{"compound": "Ti2TaFe", "space_group": "P4/mmm", "method": "GGA-PBEsol", "bulk modulus [GPa]": 178}
{"compound": "tetragonal Ta₂CoAu intermetallic", "space_group": "P4mm", "method": "r²SCAN", "formation energy [eV per atom]": -0.07}
{"compound": "triclinic La₁₃Ag₂ intermetallic", "space_group": "P1̄", "method": "r²SCAN", "states at the Fermi level [per eV per atom]": 1.20}
{"compound": "CaBr2", "space_group": "R-3m", "system": "on the lattice of CaCl2", "method": "HSE06+BSE", "binding energy of the lowest direct exciton [eV]": 0.597, "energy of the lowest bright exciton [eV]": 5.292, "refractive index at 589 nm with excitons": 2.072}
{"compound": "rhombohedral nickel monotelluride (NiTe)", "space_group": "R3m", "system": "isolated sheet, N = 3 layers", "method": "r²SCAN+D3(BJ)", "cleavage energy [J/m²]": 0.64}
{"compound": "orthorhombic AgB₃O₅", "space_group": "Pna2₁", "method": "r²SCAN", "gap slope with pressure [meV/GPa]": 12.6, "theoretical gap slope with log volume [eV]": -1.38, "theoretical least direct gap slope with log volume [eV]": -1.38, "hydrostatic bulk modulus [GPa]": 110}
{"compound": "Gd5V2O12", "space_group": "C2", "method": "r²SCAN+U shifted to the HSE06 gap", "refractive index at 589 nm (along c)": 2.11, "refractive index at 589 nm (along b)": 2.20, "refractive index at 589 nm (perpendicular to the bc plane)": 2.28}
{"compound": "orthorhombic Y₂Zn₃Sn₃ intermetallic", "space_group": "Pmmm", "method": "HSE06", "theoretical band gap [eV]": 0.00}
{"compound": "monoclinic Zr₈Co₂Rh intermetallic", "space_group": "C2/m", "method": "r²SCAN", "unscreened plasma energy of free electrons [eV]": 2.29, "least unscreened plasma energy over polarisations [eV]": 2.03, "lowest plasmon [eV]": 16.26, "sunlight absorbed by an opaque piece [%]": 41, "daylight through a 10 nm film [%]": 19, "width of hyperbolic range [eV]": 0.00}
{"compound": "tetragonal lanthanum scandium antimonide La₄ScSb₅", "space_group": "I4/mmm", "method": "r²SCAN+rVV10", "interband ε2 (3 eV)": 11, "interband ε2 (5 eV)": 9.7}
{"compound": "monoclinic Zr₄Zn₂In₅ intermetallic", "space_group": "P2/m", "method": "PET-OMat-S (machine-learned potential)", "shear modulus (Hill average) [GPa]": 47.64, "Young's modulus (Hill average) [GPa]": 120.7, "Poisson's ratio (Hill average)": 0.267, "longitudinal speed of sound in a polycrystal [km/s]": 4.440, "transverse speed of sound in a polycrystal [km/s]": 2.504, "elastic Debye temperature [K]": 299.4}
{"compound": "Y2CoAl8", "space_group": "P4/mmm", "method": "r²SCAN", "elastic constant (C11) [GPa]": 198, "elastic constant (C12) [GPa]": 40.3, "elastic constant (C13) [GPa]": 39.3, "elastic constant (C33) [GPa]": 199, "elastic constant (C44) [GPa]": 73.8, "elastic constant (C66) [GPa]": 73.8}